{"formula": "La₂ScPt₄Al₃", "sg": "P-4m2, No. 115", "xc": "r2SCAN", "mean Bader basin volume (La) [Å³]": 21.7, "mean Bader basin volume (Sc) [Å³]": 11.3, "mean Bader basin volume (Pt) [Å³]": 30.9, "mean Bader basin volume (Al) [Å³]": 8.2}
{"formula": "TiRh", "sg": "Cmcm", "xc": "r2SCAN", "mean Bader basin volume (Ti) [Å³]": 9.6, "mean Bader basin volume (Rh) [Å³]": 20.5}
{"formula": "Eu₃US₆", "sg": "R-3, No. 148", "xc": "r2SCAN+rVV10", "mean Bader basin volume (Eu) [Å³]": 19.8, "mean Bader basin volume (U) [Å³]": 18.3, "mean Bader basin volume (S) [Å³]": 32.8}
{"formula": "Sc3NiPd2Ga3", "sg": "P-62m", "xc": "r2SCAN", "mean Bader basin volume (Sc) [Å³]": 10.8, "mean Bader basin volume (Ni) [Å³]": 15.9, "mean Bader basin volume (Pd) [Å³]": 23.2, "mean Bader basin volume (Ga) [Å³]": 18.0}